We ran r2SCAN+rVV10 on RbNiPS4 (space group I4/mcm) and found that its effective mass of electrons is 1.10 m₀.
When Mg3Zn3Se4Te2 (space group P3m1, #156) is calculated with DFT-HSE06, the effective mass of electrons is 0.16 m₀.
We ran r2SCAN+rVV10 on Ba2BeAs2 (space group Ibam, #72) and found that its effective mass of electrons is 0.37 m₀.
We ran DFT-r2SCAN on Rb3LuBr6 (space group R-3, #148) and found that its effective mass of electrons is 0.41 m₀.
When Ca2BiNbO6 (space group C2/m, #12) (ε = -3% along [010], all other strain components zero) is calculated with DFT-HSE06 (remark: doubtful), the effective mass of electrons is 0.48 m₀.
We ran DFT-r2SCAN on Ca2InTaO6 (space group P21/c) and found that its effective mass of electrons is 0.84 m₀.
We ran r2SCAN+D3(BJ) on urea (CH4N2O) (space group P-42_1m, #113) and found that its effective mass of electrons is 0.76 m₀.
We ran rev-vdW-DF2 on AgH4WNS4 (space group I-4, #82) and found that its effective mass of electrons is 2.07 m₀.
We ran DFT-r2SCAN on PbC4NH5S2 (space group P-1, #2) and found that its effective mass of electrons is 1.30 m₀.
When ordered Cs0.75Na0.25O2 (space group I-42m, #121) is calculated with DFT-r2SCAN, the effective mass of electrons is 15.00 m₀.
We ran DFT-r2SCAN on CsRbKCu3AsP (space group R3m, #160) (1/1 SL) and found that its effective mass of electrons is 0.58 m₀.
When LiAcOsH6 (space group P-6m2, #187) is calculated with DFT-r2SCAN, the effective mass of electrons is 1.10 m₀.
We ran r2SCAN+rVV10 on antimony(III) fluoride (SbF3) (space group C2/m, #12) and found that its effective mass of electrons is 1.20 m₀.
When Ti2I3Br3 (space group P-62m) is calculated with r2SCAN+U+rVV10, the effective mass of electrons is 5.60 m₀.
We ran r2SCAN+rVV10 on CsCuPuTe3 (space group Cmcm, #63) and found that its effective mass of electrons is 7.40 m₀.
When Pb2As3O6Cl (space group Pnma, #62) is calculated with r2SCAN+rVV10, the effective mass of electrons is 1.20 m₀.
We ran r2SCAN+rVV10 on C6H6F4N2O3 (space group P2_1, #4) and found that its effective mass of electrons is 5.40 m₀.
When MgSnCl6 (space group R-3) is calculated with DFT-r2SCAN, the effective mass of electrons is 0.78 m₀.
We ran r2SCAN+rVV10 on HfGeS3 (space group Pnma, #62) and found that its effective mass of electrons is 0.62 m₀.
When Be2(BO3)(OH) (space group Pbca, #61) is calculated with DFT-r2SCAN, the effective mass of electrons is 0.56 m₀.
When ordered Sc0.5In0.5N (space group R3m, #160) is calculated with DFT (LDA), the effective mass of electrons is 0.22 m₀.
When YCuSnS3 (space group Ama2, #40) is calculated with DFT-r2SCAN (remark: doubtful), the effective mass of electrons is 0.84 m₀.
When MgV5O12 (space group P1, #1) is calculated with r2SCAN+U, the effective mass of electrons is 3.60 m₀.
We ran DFT-r2SCAN on K2ZnGeCl6 (space group R3, #146) and found that its effective mass of electrons is 0.85 m₀.
We ran DFT-PBEsol on La2NTeF (space group C2/m) (remark: doubtful) and found that its effective mass of electrons is 1.01 m₀.
We ran r2SCAN+rVV10 on rock-salt lead polonide and found that its effective mass of electrons is 0.12 m₀.
We ran DFT-PBEsol on Li2AgTaSeS3 (space group Cc, #9) (remark: doubtful) and found that its effective mass of electrons is 2.76 m₀.
We ran MS2 on Zn6Se5S (space group P31m, #157) and found that its effective mass of electrons is 0.13 m₀.
When NbS2H (space group R3m, #160) is calculated with DFT-r2SCAN, the effective mass of electrons is 0.72 m₀.
We ran r2SCAN+rVV10 on Rb3Mg2NpS6 (space group C2/m) and found that its effective mass of electrons is 7.40 m₀.
When Cs5AsP4Se12 (space group P4_2/m, #84) is calculated with r2SCAN+rVV10, the effective mass of electrons is 2.70 m₀.
We ran MS2 on Fr4Mg2Se3O (space group Cm) and found that its effective mass of electrons is 0.25 m₀.